Simulation summary

r2SCAN+rVV10 run on LiTe2TlZn (#12) finished: electric field gradient (EFG) Vzz at zinc nuclei = 1.66 ×10²¹ V/m², electric field gradient asymmetry η at the zinc nucleus = 0.57, magnitude of CQ(Zn) = 4.89 MHz, highest pure quadrupole resonance frequency of zinc = 1.39 MHz
DFT-r2SCAN run on Y4RhCu2Zn (R-3m) finished: electric field gradient (EFG) Vzz at rhodium nuclei = 1.40 ×10²¹ V/m², electric field gradient asymmetry η at the rhodium nucleus = 0.00, electric field gradient (EFG) Vzz at copper nuclei = 0.18 ×10²¹ V/m², electric field gradient asymmetry η at the copper nucleus = 0.00, magnitude of CQ(Cu) = 0.959 MHz, highest pure quadrupole resonance frequency of copper = 0.479 MHz
r2SCAN+U run on FeVO4 (Pnc2) finished: electric field gradient (EFG) Vzz at iron nuclei = -2.31 ×10²¹ V/m², electric field gradient asymmetry η at the iron nucleus = 0.11, electric field gradient (EFG) Vzz at vanadium nuclei = -6.29 ×10²¹ V/m², electric field gradient asymmetry η at the vanadium nucleus = 0.91, magnitude of CQ(V) = 7.90 MHz, highest pure quadrupole resonance frequency of vanadium = 1.54 MHz
DFT-r2SCAN run on Zr2Au3Al (Fmmm) finished: electric field gradient (EFG) Vzz at aluminum nuclei = 3.15 ×10²¹ V/m², electric field gradient asymmetry η at the aluminum nucleus = 0.21, magnitude of CQ(Al) = 11.2 MHz, highest pure quadrupole resonance frequency of aluminum = 3.32 MHz
DFT-r2SCAN run on Ag3GaPd4 (#139) finished: electric field gradient (EFG) Vzz at palladium nuclei = -3.81 ×10²¹ V/m², electric field gradient asymmetry η at the palladium nucleus = 0.08, magnitude of CQ(Pd) = 60.8 MHz, highest pure quadrupole resonance frequency of palladium = 18.2 MHz, electric field gradient (EFG) Vzz at gallium nuclei = -1.37 ×10²¹ V/m², electric field gradient asymmetry η at the gallium nucleus = 0.00
DFT-r2SCAN run on BCHfNi (#129) finished: electric field gradient (EFG) Vzz at hafnium nuclei = -3.16 ×10²¹ V/m², electric field gradient asymmetry η at the hafnium nucleus = 0.00, magnitude of CQ(Hf) = 258 MHz, highest pure quadrupole resonance frequency of hafnium = 55.2 MHz, electric field gradient (EFG) Vzz at nickel nuclei = 2.84 ×10²¹ V/m², electric field gradient asymmetry η at the nickel nucleus = 0.00
DFT-r2SCAN run on Ag2Mg3Pd (#123) finished: electric field gradient (EFG) Vzz at palladium nuclei = 1.03 ×10²¹ V/m², electric field gradient asymmetry η at the palladium nucleus = 0.00, magnitude of CQ(Pd) = 16.5 MHz, highest pure quadrupole resonance frequency of palladium = 4.95 MHz
DFT-r2SCAN run on IO6RbRh (#149) finished: electric field gradient (EFG) Vzz at iodine nuclei = 9.47 ×10²¹ V/m², electric field gradient asymmetry η at the iodine nucleus = 0.09, magnitude of CQ(I) = 158 MHz, highest pure quadrupole resonance frequency of iodine = 47.2 MHz, electric field gradient (EFG) Vzz at oxygen nuclei = -13.5 ×10²¹ V/m², electric field gradient asymmetry η at the oxygen nucleus = 0.95
DFT-r2SCAN run on Ta2Ru3Pt2 (C2/m) finished: electric field gradient (EFG) Vzz at tantalum nuclei = 6.20 ×10²¹ V/m², magnitude of CQ(Ta) = 475 MHz, highest pure quadrupole resonance frequency of tantalum = 96.6 MHz
DFT-r2SCAN run on K3CmF8 (#139) finished: electric field gradient (EFG) Vzz at fluorine nuclei = 12.6 ×10²¹ V/m², electric field gradient asymmetry η at the fluorine nucleus = 0.10
DFT-r2SCAN run on Ni5Al (P-62m) finished: electric field gradient (EFG) Vzz at aluminum nuclei = 0.42 ×10²¹ V/m², electric field gradient asymmetry η at the aluminum nucleus = 0.00, magnitude of CQ(Al) = 1.48 MHz, highest pure quadrupole resonance frequency of aluminum = 0.444 MHz
DFT-r2SCAN run on CaHfZn17 (R3m) finished: electric field gradient (EFG) Vzz at calcium nuclei = 0.25 ×10²¹ V/m², electric field gradient asymmetry η at the calcium nucleus = 0.00, magnitude of CQ(Ca) = 0.250 MHz, highest pure quadrupole resonance frequency of calcium = 0.053 MHz, electric field gradient (EFG) Vzz at hafnium nuclei = -0.08 ×10²¹ V/m², electric field gradient asymmetry η at the hafnium nucleus = 0.00